Simulation summary

Q: What does MACE-MPA-0 (machine-learned potential) give for Nb2O9Pb3Sn in P4/mmm?
A: The cell volume V is 210.1 Å³, the number of atoms in the cell is 15 and the volume per atom is 14.01 Å³.

Q: What does AM05 give for AgRe in Cmmm?
A: The cell volume V is 62.31 Å³, the number of atoms in the cell is 4 and the volume per atom is 15.58 Å³.

Task: estimate the PET-OMAD-S (machine-learned potential) result for Au4Ag3 in Immm.
Answer: cell volume V (14 atoms) 235.2 Å³ and volume per atom 16.80 Å³

Task: estimate the PBEsol result for AsBiPbRb2Sn in Pm.
Answer: cell volume V 445.8 Å³ and number of formula units Z 2

Q: What does PBEsol give for AgAl5CuPt in P4mm?
A: The cell volume V (Z = 1) is 119.8 Å³ and the volume per atom is 14.98 Å³.

Task: estimate the r²SCAN result for HfZrAg in I4mm.
Answer: cell volume V 125.3 Å³ and number of atoms in the cell 6

Task: estimate the rVV10 result for Ca2HgI4 in R-3m.
Answer: cell volume V (hexagonal axes, 21 atoms) 846.5 Å³

Task: estimate the BEEF-vdW result for Ca3Cr2Si3O12 in Ia-3d.
Answer: cell volume V 1792 Å³, number of atoms in the cell 160 and volume per atom 11.20 Å³

Q: What does r²SCAN give for CuFePt in Imm2?
A: The cell volume V (Z = 2) is 78.90 Å³.

Q: What does PET-OMAD-S (machine-learned potential) give for Pt8Ti in I4/mmm?
A: The cell volume V is 267.6 Å³ and the number of formula units Z is 2.

Task: estimate the PBE result for Li12Zn5Al3 in R3m.
Answer: cell volume V (hexagonal axes, Z = 3) 933.0 Å³

Task: estimate the PBE result for Os3Ge7 in Im-3m.
Answer: cell volume V (40 atoms) 681.2 Å³

Q: What does r²SCAN+U give for F4NaTi in P21/c?
A: The cell volume V is 159.6 Å³, the number of atoms in the cell is 12 and the volume per atom is 13.30 Å³.

Q: What does r²SCAN give for ZnSc8Hf6N15 in R3m?
A: The cell volume V (hexagonal axes, 90 atoms) is 1036 Å³.

Task: estimate the HSE06 result for CaZr2Pt2 in I4/mmm.
Answer: cell volume V 229.8 Å³ and number of atoms in the cell 10

Task: estimate the PBEsol result for In2AlP2Sb in Cm.
Answer: cell volume V 314.4 Å³ and number of atoms in the cell 12

Task: estimate the MS0 result for AlAs2In2N in P3m1.
Answer: cell volume V (Z = 1) 131.7 Å³

Q: What does r²SCAN give for As2La3S in Immm?
A: The cell volume V (Z = 2) is 341.3 Å³ and the volume per atom is 28.44 Å³.

Q: What does PBEsol give for Au6CrPd2 in C2/m?
A: The cell volume V is 289.6 Å³ and the number of formula units Z is 2.

Q: What does LDA give for CaGe2O7Zr in C2?
A: The cell volume V (22 atoms) is 287.4 Å³.

Q: What does SOGGA11 give for CdMgSSe2Zn in Cc?
A: The cell volume V is 626.7 Å³ and the number of formula units Z is 4.

Task: estimate the rev-vdW-DF2 result for LiPd2Sn in Fm-3m.
Answer: cell volume V 250.5 Å³, number of formula units Z 4 and volume per atom 15.66 Å³

Q: What does PET-MAD-S 1.6 (machine-learned potential) give for Ti7Pb in I4/mmm?
A: The cell volume V (Z = 2) is 290.5 Å³.

Task: estimate the PET-OMat-S (machine-learned potential) result for CCrTaZr in P-6m2.
Answer: cell volume V 116.5 Å³ and number of atoms in the cell 8

Task: estimate the PBEsol result for AsPt8Sc2 in P4/mmm.
Answer: cell volume V 173.5 Å³ and number of atoms in the cell 11

Q: What does r²SCAN give for hexagonal Dy2O3?
A: The cell volume V (5 atoms) is 67.25 Å³.

Task: estimate the PBE result for Rb2ZrF6 in P-3m1.
Answer: cell volume V (Z = 1) 168.1 Å³

Q: What does SevenNet-0+D3(BJ) (machine-learned potential) give for AgCuI2 in P-4m2?
A: The cell volume V is 119.9 Å³, the number of atoms in the cell is 4 and the volume per atom is 29.99 Å³.

Task: estimate the r²SCAN result for NdZnPO in R-3m.
Answer: cell volume V (hexagonal axes) 426.7 Å³ and number of formula units Z 6

Task: estimate the rMS-RPBEl result for As2Cu2MgSr in P-3m1.
Answer: cell volume V 116.7 Å³, number of atoms in the cell 6 and volume per atom 19.45 Å³

Q: What does PET-MAD-S 1.6+D3(BJ) (machine-learned potential) give for CdNaRbTe2 in I-4m2?
A: The cell volume V is 334.7 Å³ and the number of formula units Z is 2.

Q: What does PET-OMat-S (machine-learned potential) give for N5Nb4Ta in P-6m2?
A: The cell volume V is 110.7 Å³ and the number of formula units Z is 1.